Calculated properties

## YAlGeO₅ (Pbam), at 600 K
r2SCAN meta-GGA results
frequency ω at which the normalized cumulative κ_L of 100 nm grains reaches 50%: 99 cm⁻¹
frequency ω at which the normalized cumulative κ_L of 100 nm grains reaches 90%: 397 cm⁻¹

## BaGaAlS₄ (P4/nbm), at 300 K
r2SCAN+rVV10 results
frequency ω at which the normalized cumulative κ_L of 100 nm grains reaches 50%: 88 cm⁻¹
frequency ω at which the normalized cumulative κ_L of 100 nm grains reaches 90%: 208 cm⁻¹

## NiP₂O₇ (P2₁), at 300 K
r2SCAN+U results
frequency ω at which the normalized cumulative κ_L of 100 nm grains reaches 50%: 107 cm⁻¹
frequency ω at which the normalized cumulative κ_L of 100 nm grains reaches 90%: 313 cm⁻¹

## Sr₆SeS₅ (C2/m), at 300 K
r2SCAN+rVV10 results
frequency ω at which the normalized cumulative κ_L of 100 nm grains reaches 50%: 74 cm⁻¹
frequency ω at which the normalized cumulative κ_L of 100 nm grains reaches 90%: 135 cm⁻¹

## AgAlGeS₄ (I-4), at 300 K
r2SCAN meta-GGA results
frequency ω at which the normalized cumulative κ_L of 100 nm grains reaches 50%: 42 cm⁻¹
frequency ω at which the normalized cumulative κ_L of 100 nm grains reaches 90%: 118 cm⁻¹

## Sr₃V(BO₃)₃ (R-3), at 600 K
r2SCAN+U results
frequency ω at which the normalized cumulative κ_L of 100 nm grains reaches 50%: 61 cm⁻¹
frequency ω at which the normalized cumulative κ_L of 100 nm grains reaches 90%: 221 cm⁻¹

## BiAuO₃ (Pnma), at 300 K
r2SCAN+rVV10 results
frequency ω at which the normalized cumulative κ_L of 100 nm grains reaches 50%: 52 cm⁻¹
frequency ω at which the normalized cumulative κ_L of 100 nm grains reaches 90%: 166 cm⁻¹

## cubic FeS₂, at 300 K
r2SCAN meta-GGA results
frequency ω at which the normalized cumulative κ_L of 100 nm grains reaches 50%: 195 cm⁻¹
frequency ω at which the normalized cumulative κ_L of 100 nm grains reaches 90%: 319 cm⁻¹

## K₂Te₂O₅ (P2₁/c), at 300 K
r2SCAN meta-GGA results
frequency ω at which the normalized cumulative κ_L of 100 nm grains reaches 50%: 38 cm⁻¹
frequency ω at which the normalized cumulative κ_L of 100 nm grains reaches 90%: 157 cm⁻¹

## Nb₂NiSe₂S₄ (C2/m), at 300 K
r2SCAN+rVV10 results
frequency ω at which the normalized cumulative κ_L of 100 nm grains reaches 50%: 72 cm⁻¹
frequency ω at which the normalized cumulative κ_L of 100 nm grains reaches 90%: 171 cm⁻¹

## ZnIn2SnAs4 (I-42m), at 300 K
r2SCAN+rVV10 results
frequency ω at which the normalized cumulative κ_L of 100 nm grains reaches 50%: 51 cm⁻¹
frequency ω at which the normalized cumulative κ_L of 100 nm grains reaches 90%: 119 cm⁻¹

## Sr₄SnSe₅ (I4), at 300 K
r2SCAN+rVV10 results
frequency ω at which the normalized cumulative κ_L of 100 nm grains reaches 50%: 74 cm⁻¹
frequency ω at which the normalized cumulative κ_L of 100 nm grains reaches 90%: 136 cm⁻¹

## ZnMnP₂O₇ (P2₁/c), at 600 K
r2SCAN+U results
frequency ω at which the normalized cumulative κ_L of 100 nm grains reaches 50%: 64 cm⁻¹
frequency ω at which the normalized cumulative κ_L of 100 nm grains reaches 90%: 350 cm⁻¹

## ZnWN2 (P63mc), at 600 K
r2SCAN meta-GGA results
frequency ω at which the normalized cumulative κ_L of 100 nm grains reaches 50%: 141 cm⁻¹
frequency ω at which the normalized cumulative κ_L of 100 nm grains reaches 90%: 219 cm⁻¹

## CuNi₉O₁₀ (P-1), at 300 K
r2SCAN+U results
frequency ω at which the normalized cumulative κ_L of 100 nm grains reaches 50%: 120 cm⁻¹
frequency ω at which the normalized cumulative κ_L of 100 nm grains reaches 90%: 248 cm⁻¹

## BaHo₂O₄ (Pnma), at 300 K
r2SCAN meta-GGA results
frequency ω at which the normalized cumulative κ_L of 100 nm grains reaches 50%: 82 cm⁻¹
frequency ω at which the normalized cumulative κ_L of 100 nm grains reaches 90%: 147 cm⁻¹